First-principles data

DFT (r2SCAN) predicts that La9Co (space group P-3m1) has a conventional cell volume (Z = 2) of 730.6 Å³.
r2SCAN+rVV10 predicts that TiV2Te6 (space group P-1, no. 2) has a volume of the unit cell (Z = 2) of 487.6 Å³ and a volume per atom of 27.09 Å³.
DFT (r2SCAN) gives Ti5Se (space group C2/m, no. 12) a volume of the unit cell of 201.8 Å³ and a number of atoms in the cell of 12.
DFT (r2SCAN) predicts that LaCeCoNiN (space group Imma, no. 74) (remark: doubtful) has a cell volume of 369.1 Å³ and a number of atoms in the cell of 20.
DFT (r2SCAN) gives BaLu2O4 (space group Pnma, no. 62) a unit cell volume of 415.2 Å³ and a number of formula units Z of 4.
GFN1-xTB (tight binding) gives SnSi5 (space group I-4m2, no. 119) a conventional cell volume of 280.7 Å³ and a number of atoms in the cell of 12.
DFT (PBEsol) predicts that MgCd4S2Se3 (space group R3m, no. 160) has a cell volume V (hexagonal axes) of 791.2 Å³ and a number of atoms in the cell of 30.
r2SCAN+D3 predicts that barium disilicate (BaSi2O5) (space group Pnma, no. 62) has a unit cell volume (32 atoms) of 476.2 Å³.
DFT (r2SCAN) gives Sr4AgCu3 (space group Pmm2) a volume of the unit cell of 233.3 Å³, a number of atoms in the cell of 8 and a volume per atom of 29.16 Å³.
DFT (PBEsol) predicts that WCo (space group Pmma, no. 51) has a volume of the unit cell of 50.80 Å³ and a number of formula units Z of 2.
DFT (r2SCAN) gives iridium diboride (IrB2) (space group Pmmn, no. 59) a volume of the unit cell of 57.49 Å³ and a number of atoms in the cell of 6.
DFT (PBEsol) gives HfZr4Cu (space group P4/mmm, no. 123) a volume of the unit cell (6 atoms) of 121.7 Å³.
DFT (PBEsol) predicts that HfTiGe2Si2 (space group F222) has a unit cell volume of 374.7 Å³ and a number of formula units Z of 4.
rev-vdW-DF2 predicts that TiSn2Se6 (space group R-3, no. 148) has a cell volume V (hexagonal axes) of 666.7 Å³ and a number of atoms in the cell of 27.
r2SCAN+rVV10 predicts that AgInTeSe (space group Cc) has a unit cell volume of 486.4 Å³ and a number of atoms in the cell of 16.
DFT (PBE) predicts that Cs5NaSe3 (space group P-62m) has a unit-cell volume of 433.2 Å³ and a number of atoms in the cell of 9.
rigid-ion Morse (force field) predicts that CrFe3O6 (space group R3, no. 146) has a volume of the unit cell (hexagonal axes, Z = 3) of 287.6 Å³.
hybrid DFT (HSE06) gives Hf9Zr5Ge2O32 (space group P1, no. 1) a cell volume V of 556.8 Å³ and a number of atoms in the cell of 48.
GFN1-xTB (tight binding) gives SiSn (space group P63mc) a cell volume of 110.0 Å³ and a number of atoms in the cell of 4.
DFT (PBEsol) predicts that Nb3ZrC2 (space group Cm, no. 8) has a unit-cell volume (12 atoms) of 172.7 Å³ and a volume per atom of 14.39 Å³.
vdW-DF3-opt2 gives tetradymite (Bi2Te2S) a cell volume (hexagonal axes) of 473.6 Å³ and a number of formula units Z of 3.
MACE-MPA-0 (machine-learned potential) predicts that MnFeNi2 (space group Pmmm, no. 47) (remark: not the ground state) has a unit cell volume (Z = 1) of 46.29 Å³.
DFT (PBE) predicts that TaWMo (space group Fmm2, no. 42) has a conventional cell volume of 199.4 Å³ and a number of atoms in the cell of 12.
DFT (r2SCAN) predicts that Sr2Mg16Ag (space group R3m) has a unit cell volume (hexagonal axes) of 1437 Å³, a number of atoms in the cell of 57 and a volume per atom of 25.21 Å³.
DFT (r2SCAN) gives Zr6AsS4 (space group P-62m, no. 189) a unit cell volume of 215.9 Å³ and a number of formula units Z of 1.
r2SCAN+rVV10 gives Y3PTe2 (space group C2/m, no. 12) a cell volume of 643.7 Å³ and a number of atoms in the cell of 24.
DFT (PBE) predicts that spinel ZFO has a unit cell volume of 612.6 Å³ and a number of atoms in the cell of 56.
PET-OMAD-S (machine-learned potential) predicts that YInSe2 (space group R3m) has a cell volume (hexagonal axes) of 328.5 Å³ and a number of formula units Z of 3.
DFT (PBEsol) gives YZnSn (space group Imma) a unit cell volume of 257.5 Å³ and a number of formula units Z of 4.
r2SCAN+U gives GeVO4 (space group Cmmm) a unit cell volume (12 atoms) of 114.6 Å³.
hybrid DFT (HSE06) predicts that La6Co2Pd (space group P-31m) has a unit cell volume (9 atoms) of 302.0 Å³.
DFT (r2SCAN) gives Ta3Co2Rh3 (space group Cmmm, no. 65) a unit-cell volume of 229.8 Å³, a number of formula units Z of 2 and a volume per atom of 14.36 Å³.